DFT results

* Pt₃Ni₅Ge₃Si₅ in Cm: DFT (PBEsol) unit cell volume (Z = 2) 432.7 Å³, volume per atom 13.52 Å³
* GeSi₃ in R3̄m: DFT (LDA) cell volume (hexagonal axes) 487.7 Å³, number of atoms in the cell 24, volume per atom 20.32 Å³